NiFe₂SiO₆ (P1̄) by r2SCAN+U → total magnetic moment per formula unit 0.00 μB
TlAuSe₂ (P4/mbm) by r2SCAN → total spin moment 0.00 μB/formula unit
MnCoFe₅Ni (P4/mmm) by r2SCAN (remark: another spin order may be lower) → total magnetic moment 19.74 μB/formula unit
Ca₁₆Si₁₄BAsN₃₂ (P2) by r2SCAN → net moment per formula unit 0.00 μB